First-principles data

r²SCAN gives gamma-manganese tetraphosphide a n(Mn 3d) per atom summed over filled states of 6.2, an occupied Mn 3d band centre relative to the VBM of -1.84 eV, a n(P 3p) per atom summed over filled states of 3.4 and an occupied P 3p band centre relative to the VBM of -4.96 eV. r2SCAN+U gives Y16Mo15PoO48 [P-1] a mass density of 6.36 g/cm^3 and a ΔE vs. competing phases of 63 meV per atom. GFN1-xTB (tight binding) gives ramsdellite titanium dioxide [Pnma] a calculated Eg of 1.97 eV. In the lab, TiO2 (phase not stated) shows a band gap of 3.0 eV (298 K). PBEsol gives ScZrIn(10-10) surface [P6_3/mmc] (t_film = 17.3 Å) (remark: doubtful: the cells may differ in a second way, such as a distortion that only some of them made, so their differences needn't come from the stated change) an electronic DOS in a window of about ±0.2 eV centered on the Fermi energy of 1.146 states/eV per atom. r2SCAN+rVV10 gives CaAcPS [R3m] an E_form of -2.02 eV/atom. HSE06+D3 gives GaBrI2 [P-1] (at 2 GPa) an a of 6.750 angstrom, a b lattice parameter of 7.124 angstrom, a length of lattice vector c of 7.550 angstrom, a mass density of 4.873 g/cm^3, a nearest-neighbor distance averaged over all atoms of 2.414 angstrom and a shortest Br–X distance (X in the first shell) of 2.284 angstrom. TM predicts that Y4CoCuS2 [Amm2] (remark: doubtful: it includes the strain energy of another functional's geometry) has an E_form of -1.15 eV/atom. r²SCAN predicts that tetragonal TaRu has a R at λ = 450 nm of 57 %, a R at λ = 550 nm of 49 %, a R at λ = 633 nm of 49 % and a R at λ = 650 nm of 49 %. r2SCAN+rVV10 gives Ca3Cu2O4Br2 [I4/mmm] (at 300 K) a κL,a of 5.6 W/m·K, a b-direction phonon thermal conductivity kph of 5.6 W/m·K and a lattice thermal conductivity κl in the c direction of 0.92 W/m·K. r2SCAN+rVV10 gives BiAuO2 [P2_1/m] a NN Au–O separation of 2.02 angstrom and a NN Bi–O separation of 2.19 angstrom. PET-OMat-S (machine-learned potential) gives Ni2AuGa [P4/mmm] ((001) in-plane biaxial strain of +2.4%) a wavenumber of the lowest-lying optical phonon at the Brillouin zone centre (negative if imaginary) of 76.39 1/cm. r²SCAN predicts that Y3Ti3Rh9Si2 [P-62m] has an E_form of -0.95 eV/atom. r²SCAN gives Ba3InCl3F6 [P6_3/m] a calculated smallest direct band-gap energy Eg,dir of 4.87 eV. HLE16 predicts that Hf2RuPdP2 [I-42d] has a calculated Eg^dir of 1.024 eV. r2SCAN with spin–orbit coupling gives hole transport in Si2BP [I-42d] (remark: The undoped crystal's own electrons and holes change the coefficient by 10 μV/K or more up to 10¹⁸ per cm³ at 600 K and up to 10¹⁹ at 900 K, and the second set's often at heavier doping and lower temperature too. Those values hang on the gap, and on giving electrons and holes the same relaxation time. r2SCAN usually makes a gap too narrow. HSE06 gives these bands a gap of 0.93 eV) a maximum power factor divided by relaxation time at 300 K of 14 ×10¹⁰ W/(m K² s), a maximum power factor divided by relaxation time at 600 K of 46 ×10¹⁰ W/(m K² s) and a maximum power factor divided by relaxation time at 900 K of 84 ×10¹⁰ W/(m K² s). r2SCAN+rVV10 with HSE06 band edges gives KAgO(101) grown on aluminum nitride (11-20) a valence-band offset (KAgO minus AlN) of 1.02 eV and a conduction-band offset (KAgO minus AlN) of -1.67 eV. r²SCAN gives SrPd2Si [Cmcm] a mean atoms-in-molecules (AIM) charge on Sr of 1.40 e, a mean atoms-in-molecules (AIM) charge on Pd of -0.92 e and a mean atoms-in-molecules (AIM) charge on Si of 0.44 e. r2SCAN shifted to the HSE06 gap gives alpha-Na2PtO3 [C2/c] a static refractive index n(0) of 2.17, a high-frequency dielectric constant of 4.72, a RI at 589 nm of 2.27, a birefringence Δn at long wavelengths of 0.205, a refractive-index anisotropy at 589 nm of 0.241 and an Abbe number (νd) of 16. AM05 gives Zr2In [Cmcm] an electronic DOS in a window of about ±0.4 eV centered on the Fermi energy of 1.051 states/eV per atom. r²SCAN predicts that Cu5Au6Sb [P2/m] has an interband ε2 averaged over 800–2500 nm of 55. r2SCAN, harmonic gives Mn6ZnGeN2 [P4/mmm] a highest frequency in the r²SCAN phonon dispersion of 664 1/cm, a lowest phonon frequency at cell-doubling wave vectors from r2SCAN (negative values denote imaginary modes) of 39 1/cm, a r2SCAN first phonon gap ω_top/ω_bottom (no gap = 1) of 1.14 and a volumetric heat capacity at 298 K in the harmonic approximation (r2SCAN) of 2.853 MJ/(m³·K). r2SCAN+rVV10 gives FrSnSe2S [P-1] an E above hull of 0.0 meV per atom, a mass density of 5.39 g/cm^3 and a formation energy E_f calculated with spin–orbit coupling (SOC) of -0.822 eV/atom. r2SCAN+U gives SrFe2(SeO3)4 [P2/m] a mean atoms-in-molecules (AIM) charge on Sr of 1.72 e, a mean atoms-in-molecules (AIM) charge on Fe of 2.00 e, a mean atoms-in-molecules (AIM) charge on Se of 2.09 e and a mean atoms-in-molecules (AIM) charge on O of -1.17 e. r2SCAN with spin–orbit coupling gives free carriers (electrons) in ZnAlON [Pca2_1] a maximum power factor divided by relaxation time at 300 K of 2.2 ×10¹⁰ W/(m K² s), a maximum power factor divided by relaxation time at 600 K of 6.0 ×10¹⁰ W/(m K² s) and a maximum power factor divided by relaxation time at 900 K of 11 ×10¹⁰ W/(m K² s). r²SCAN gives Cu2InAlS4 [I-42m] (remark: signs depend on the cell's orientation) a piezo constant e14 of -0.26 C/m² and a piezo constant e36 of -0.13 C/m². Meep, on r2SCAN with the gap of VASP's r2SCAN predicts that anti-Ruddlesden–Popper Ca4Bi2O (gap: own, wavelength: 365, period: 100, width: 30, height: 150) has a polarization extinction ratio (PER) of the wire grid at 365 nm of 30.7 dB and a 365 nm transmittance as a wire-grid polarizer of 65 %. HSE06 gives SrGeRuO6 [P-31c] a calculated smallest direct band-gap energy Eg,dir of 1.73 eV. r²SCAN predicts that Rb2TlPO4 [Imm2] (on the lattice of K2TlPO4) has a wavenumber of the lowest-lying optical phonon at the Brillouin zone centre (negative if imaginary) of 44.95 1/cm, an average ε∞ of 3.173 and an isotropically averaged refractive index n(λ → ∞) of 1.781. r²SCAN gives LuIn2Sn [P4/mmm] a modulus of rigidity (G) of 20 GPa and an elastic modulus of 55 GPa. PBEsol gives Zr4Ti4SiGe3 [I4mm] an electronic DOS in a window of about ±0.4 eV centered on the Fermi energy of 0.823 states/eV per atom. r2SCAN+rVV10 gives C13H16N2O3 [P-1] a C11 of 20.4 GPa, a C12 of 12.1 GPa, a C13 of 16.2 GPa, a C22 of 25.1 GPa, a C23 of 14.7 GPa and a C33 of 26.5 GPa. r²SCAN gives HfCuSi2 [P4/nmm] a mass density of 8.23 g/cm^3, a ΔE vs. competing phases of 9 meV per atom, an atomization energy per atom of 5.39 eV/atom and a total density of states (TDOS) at EF of 0.34 per eV per atom.